Calculated properties

B₄Fe₃GdO₁₂ [R32, No. 155] by r2SCAN+U → density 4.62 g/cc, energy above the lowest-energy combination of other phases 10 meV per atom
I-Cu₂S₄W [I-42m, No. 121] by r2SCAN+rVV10 → density 4.96 g/cc, energy above the lowest-energy combination of other phases 39 meV per atom, cohesive energy (E_coh) 4.66 eV per atom
BBrS₃Tl₄ [R3m, No. 160] by r2SCAN → density 6.35 g/cc, cohesive energy (E_coh) 3.32 eV per atom
O₇Tl₂U₂ [C2/m, No. 12] by r2SCAN → density 8.27 g/cc, cohesive energy (E_coh) 5.82 eV per atom
CoMnSi₂Sm [I-4m2, No. 119] by r2SCAN → density 6.65 g/cc, energy above the lowest-energy combination of other phases 20 meV per atom, total density of states (TDOS) at EF 0.17 per eV per atom
CTaTi [Cmmm, No. 65] by PBE → density 9.78 g/cc, energy above the lowest-energy combination of other phases 31 meV per atom, cohesive energy (E_coh) 7.70 eV per atom, total density of states (TDOS) at EF 0.42 per eV per atom
GaAl4As5 [P21] by r2SCAN+rVV10 → density 4.04 g/cc, energy above the lowest-energy combination of other phases 10 meV per atom, cohesive energy (E_coh) 3.90 eV per atom
Na2NbO2N [Cmc21] by r2SCAN+rVV10 → density 3.62 g/cc, energy above the lowest-energy combination of other phases 35 meV per atom, cohesive energy (E_coh) 5.21 eV per atom
zinc-blende CdS [F-43m] by PBEsol → density 4.835 g/cc, ⟨dNN⟩ 2.526 angstrom, lattice parameter a 5.833 angstrom, average of the 4 shortest interatomic distances from the Cd site 2.526 angstrom; vs expt.: density = 4.87 g/cm³ (hawleyite, calculated from X-ray cell), a = 5.82 Å (cubic, X-ray diffraction)
BaPtSn₃ [Pm-3m, No. 221] by r2SCAN → density 7.43 g/cc, energy above the lowest-energy combination of other phases 511 meV per atom, cohesive energy (E_coh) 3.72 eV per atom, total density of states (TDOS) at EF 0.61 per eV per atom
SnY [Cmcm, No. 63] by r2SCAN → density 6.26 g/cc, energy above the lowest-energy combination of other phases -17 meV per atom, cohesive energy (E_coh) 4.54 eV per atom, total density of states (TDOS) at EF 0.53 per eV per atom
BiSrZr [I4/mmm, No. 139], spin polarization neglected by r2SCAN → density 6.92 g/cc, cohesive energy (E_coh) 3.88 eV per atom, total density of states (TDOS) at EF 0.897 per eV per atom